DFT results

WO(PO4) [P212121] by r²SCAN+U → m(W) 0.40 μB
Ca2ZnO3 [Cmc21], substitutional S on the O site (4-fold site), 1/24 substitution by r²SCAN (remark: doubtful: the result may have an error that comes from the set-up or the analysis) → doped-site bond distance d_avg, averaged over the 4 nearest neighbours 2.423 angstrom
Tl2HfSe3 [P21/m], at 300 kelvin by r²SCAN+rVV10 → κ_ph ∥ a 0.52 W m-1 K-1, b-axis lattice thermal conductivity 1.1 W m-1 K-1, phonon thermal conductivity parallel to c 0.45 W m-1 K-1
Ti5Co2ZnIn2 [P4/mbm] by r²SCAN → volume per atom 16 Å3/atom